DFT results

At the r2SCAN level, TbNiGe$_2$ (space group No. 63) shows a plasma energy of 4.6 eV, a root mean square Fermi speed of 0.60 ×10⁶ m/s, a states of both spins at Fermi level of 0.40 per eV per atom, an electron phonon coupling lambda of 0.46, a transport electron phonon coupling of 0.48 and a phonon energy below which half of the transport coupling lies of 13 meV. At the r2SCAN level, Ta$_3$AlC$_2$ (space group No. 194) shows a plasma energy of 1.7 eV, a root mean square Fermi speed of 0.48 ×10⁶ m/s, a coupling weighted logarithmic mean phonon energy of 23 meV, a coupling weighted root mean square phonon energy of 39 meV, a lambda times mean square phonon energy of 110 meV² and a phonon energy below which half of lambda lies of 18 meV. At the r2SCAN level, NiCu3 (space group C2/m) shows a plasma energy of 6.3 eV, a root mean square Fermi speed of 0.59 ×10⁶ m/s, a states of both spins at Fermi level of 0.48 per eV per atom, an electron phonon coupling lambda of 0.10, a transport electron phonon coupling of 0.10 and a phonon energy below which half of the transport coupling lies of 22 meV. At the r2SCAN level, Zr5C3N2 (space group R-3m) shows a plasma energy (a) of 6.1 eV and a plasma energy (c) of 4.6 eV. At the PBEsol + spin-orbit coupling level, MAX-phase Ta$_2$GaC shows a plasma energy (a) of 5.5 eV and a plasma energy (c) of 2.7 eV. According to PBEsol + spin-orbit coupling, Cu$_2$HfIn (space group No. 225) has a plasma energy of 5.5 eV, a root mean square Fermi speed of 0.75 ×10⁶ m/s, a coupling weighted logarithmic mean phonon energy of 12 meV, a coupling weighted root mean square phonon energy of 14 meV, a lambda times mean square phonon energy of 55 meV² and a phonon energy below which half of lambda lies of 11 meV. According to r2SCAN, NiGe$_2$ (nickel digermanide) (space group No. 64) has a plasma energy (a) of 3.9 eV, a plasma energy (b) of 5.9 eV and a plasma energy (c) of 6.0 eV. According to r2SCAN, Zr$_2$InC MAX phase (space group No. 194) has a plasma energy of 3.8 eV, a root mean square Fermi speed of 0.63 ×10⁶ m/s, a states of both spins at Fermi level of 0.26 per eV per atom, an electron phonon coupling lambda of 0.18, a transport electron phonon coupling of 0.21 and a phonon energy below which half of the transport coupling lies of 22 meV. According to PBEsol + spin-orbit coupling, SrAuIn3 (space group I4mm) has a plasma energy of 5.5 eV, a root mean square Fermi speed of 0.86 ×10⁶ m/s, a states of both spins at Fermi level of 0.40 per eV per atom, an electron phonon coupling lambda of 0.43, a transport electron phonon coupling of 0.42 and a phonon energy below which half of the transport coupling lies of 8.3 meV. According to PBEsol + spin-orbit coupling, Ca$_2$Pt$_3$Zn (space group No. 166) has a plasma energy (a) of 3.1 eV and a plasma energy (c) of 4.1 eV. According to r2SCAN, Pd$_5$Au$_2$In (space group No. 139) has a plasma energy of 4.3 eV, a root mean square Fermi speed of 0.51 ×10⁶ m/s, a coupling weighted logarithmic mean phonon energy of 10 meV, a coupling weighted root mean square phonon energy of 13 meV, a lambda times mean square phonon energy of 25 meV² and a phonon energy below which half of lambda lies of 11 meV. According to r2SCAN, 1H-CaAlSi (space group P-6m2) has a plasma energy (a) of 4.7 eV and a plasma energy (c) of 3.5 eV. At the r2SCAN level, YCuAl (space group No. 189) shows a plasma energy of 3.9 eV, a root mean square Fermi speed of 0.42 ×10⁶ m/s, a states of both spins at Fermi level of 0.62 per eV per atom, an electron phonon coupling lambda of 0.42, a transport electron phonon coupling of 0.44 and a phonon energy below which half of the transport coupling lies of 16 meV. Experimentally, Ni2Si (Pnma) has a plasma energy of 2.4 eV (optical). According to r2SCAN, Ni$_2$Si (dinickel silicide) (space group No. 59) has a plasma energy (a) of 4.5 eV, a plasma energy (b) of 5.2 eV and a plasma energy (c) of 2.9 eV. According to r2SCAN, Ni3S2 (space group R32) has a plasma energy (a) of 3.1 eV and a plasma energy (c) of 3.2 eV. According to r2SCAN, Zr$_4$InSnC$_2$ (space group No. 187) has a plasma energy (a) of 4.3 eV and a plasma energy (c) of 2.7 eV.